Calculated properties

| Compound | Symmetry | Case | Theory | Remark | Result |
|---|---|---|---|---|---|
| LiRuF6 | R-3 | Ir substituting for Ru, 1 in 4 | PBE | doubtful | a-axis lattice constant 5.274 Å; cell parameter along the c axis 13.69 Å; change in cell volume per atom -0.651 % |
| MnCoAl2 | P4/mmm | - | r²SCAN | - | net magnetization 0.64 μB per atom |